First-principles data

SCAN+rVV10 run on ordered HgS₀.₂₅Se₀.₅Te₀.₂₅ (Pmm2) (remark: doubtful: it includes the strain energy of another functional's geometry) finished: energy difference ΔE with respect to the P-4m2 ordered configuration = 2.369 meV/atom
r²SCAN run on Ba₂La₂FeCrTi₂O₁₂ (Pm) finished: volume per atom = 12 Å³/atom
r²SCAN run on EuNi₂P₄(010) (Fddd), 2 P termination above EuNi₂ finished: work function φ = 3.9 eV
r²SCAN run on Sc₂RhGa (P4/mmm) finished: worst-axis ρ0λ = 12.9 ×10⁻¹⁶ Ω m²
HSE06 with spin–orbit coupling run on ordered BeTe₀.₆Se₀.₄ (I-4m2), p-type conduction finished: largest ratio of power factor to scattering time at 300 K = 4.3 ×10¹⁰ W/(m K² s), largest ratio of power factor to scattering time at 600 K = 15 ×10¹⁰ W/(m K² s), largest ratio of power factor to scattering time at 900 K = 27 ×10¹⁰ W/(m K² s)
r2SCAN+rVV10 run on GaSiTe₃ (P-31m) finished: shear modulus G = 16 GPa, E-modulus = 41 GPa
r²SCAN run on D022 VAl₃ finished: phonon free energy at 50 K = 53 meV/atom, phonon free energy at 100 K = 52 meV/atom, phonon free energy at 200 K = 44 meV/atom, phonon free energy at 298 K = 28 meV/atom, phonon free energy at 600 K = -62 meV/atom, phonon free energy at 1000 K = -239 meV/atom
r²SCAN run on Fe₆Ga₂B(311) (Fm-3m) finished: work function φ = 4.5 eV
r²SCAN run on Mg₂MnPt₃ (Cmmm) finished: DOS at the Fermi level = 0.22 per eV per atom
r²SCAN run on CaCu4P2 (Cmmm) finished: computed bandgap energy = 0.0 eV
r²SCAN run on Pd8Pt2Cu (C2/m) finished: worst-axis ρ0λ = 10.2 ×10⁻¹⁶ Ω m², degree of spin polarization of the current = 23 %
GGA-PBEsol run on Sb₂SeTe₂ (Pnma), neutral Sb-on-Se antisite, supercell of 40 atoms finished: avg. 1NN radial relaxation around the defect (+ outward, − inward) = 0.081 Å, maximum displacement of a host atom from its unrelaxed position = 0.171 Å
GGA-PBEsol run on SrCu₃Zn₂ (P6/mmm) finished: C33 = 147.5 GPa, C44 = 41.71 GPa, directionally averaged bare plasma frequency = 6.472 eV, Drude ħω_p (ab-plane component) = 5.401 eV, intraband plasma energy for polarisation parallel to the c axis = 8.204 eV, orientationally averaged ρλ figure of merit = 10.53 10⁻¹⁶ Ω m²
r²SCAN run on Y₂MnRh₄Ge₃ (P-4m2) finished: worst-axis ρ0λ = 45.8 ×10⁻¹⁶ Ω m²
r2SCAN+rVV10 run on an amorphous solid of 50.0% SiO2, 50.0% Na2O by moles (remark: a learned potential made the glass; the cells have voids) finished: average Born dynamical charge of sodium = 1.00 e, average Born dynamical charge of oxygen = -1.53 e, average Born dynamical charge of silicon = 2.62 e
r2SCAN+rVV10 run on ordered Hg₀.₂Cd₀.₈S (R3m) finished: first-order pressure coefficient of the electronic gap = 29.1 meV/GPa, computed dE_g/d ln V = -1.83 eV, computed direct-gap volume deformation potential aV = -1.83 eV, K = 62.9 GPa